## MgCs₂Br₄ (P2₁/m)
r2SCAN+rVV10 results
cell volume: 535.2 Å³
number of atoms in the cell: 14
volume per atom: 38.23 Å³

## Ag₄Si (Im3̄m)
r2SCAN results
cell volume: 199.6 Å³
number of formula units Z: 2
volume per atom: 19.96 Å³

## SnMoO₄ (P2₁3)
PET-OMAD-S (machine-learned potential) results
unit-cell volume: 390.7 Å³
number of formula units Z: 4

## Bi₂Tl (P6/mmm)
r2SCAN results
cell volume (3 atoms): 95.91 Å³

## CoMnF₂Cl₂ (Cmmm)
PBE results
cell volume: 197.3 Å³
number of formula units Z: 2

## SrCaO₂ (P4/mmm)
PBEsol results
cell volume V: 69.01 Å³
number of formula units Z: 1

## BaCs₂Cl₂Br₂ (I4/mmm)
PBEsol results
unit-cell volume: 623.8 Å³
number of formula units Z: 2

## Ga₃Zn₂Tb₂ (Cmcm)
r2SCAN results
cell volume (Z = 4): 542.6 Å³
volume per atom: 19.38 Å³

## Sn₂Te₃ (R3̄m)
r2SCAN+rVV10 results
unit cell volume (hexagonal axes, 15 atoms): 475.2 Å³

## Cs3Ag (P-6m2)
r2SCAN results
unit cell volume: 1105 Å³
number of atoms in the cell: 12

## Pd₈Pt₄Ti₃Zr (I4/mmm)
HSE06 results
cell volume V: 481.5 Å³
number of atoms in the cell: 32

## Ni₂CoMnB₂ (Fmm2)
PBE results
volume of the unit cell: 214.4 Å³
number of formula units Z: 4
volume per atom: 8.933 Å³

## AlIn₃P₄ (R3̄m)
PBEsol results
volume of the conventional unit cell (hexagonal axes): 461.6 Å³
number of formula units Z: 3

## AgPtCd₆ (Amm2)
PET-OMat-S (machine-learned potential) results
volume of the conventional unit cell (Z = 2): 341.9 Å³
volume per atom: 21.37 Å³

## AuTlS₂ (P3₁21)
r2SCAN+rVV10 results
unit-cell volume (Z = 3): 277.0 Å³
volume per atom: 23.08 Å³

## Mn3Cu (Pmmn)
MACE-MPA-0 (machine-learned potential) results
cell volume V (Z = 2): 95.33 Å³
volume per atom: 11.92 Å³

## Al₂W₂S₅O₃ (Imm2)
r2SCAN results
cell volume (24 atoms): 369.1 Å³
volume per atom: 15.38 Å³

## Cu₃W (Immm)
HSE03 results
conventional cell volume (Z = 2): 101.9 Å³
volume per atom: 12.74 Å³

## Ca₃ZnNi₄S₈O₃₂ (C2/m)
r2SCAN+U results
cell volume V: 1134 Å³
number of atoms in the cell: 96

## Ba2Hg3Ga (Pmm2)
PBEsol results
unit-cell volume (Z = 1): 176.8 Å³

## CsK(ClO4)2 (R-3m)
r2SCANh results
volume of the unit cell (hexagonal axes): 616.0 Å³
number of atoms in the cell: 36
volume per atom: 17.11 Å³

## GaCoNa₂O₄ (C2/m)
PET-OMat-S+D3(BJ) (machine-learned potential) results
cell volume (Z = 2): 157.7 Å³
volume per atom: 9.853 Å³

## chalcopyrite CuInSe2 (I-42d)
r2SCAN+rVV10 results
cell volume: 387.2 Å³
number of atoms in the cell: 16
volume per atom: 24.20 Å³

## Y2Hf5O13 (C2)
PBE results
unit cell volume: 490.8 Å³
number of atoms in the cell: 40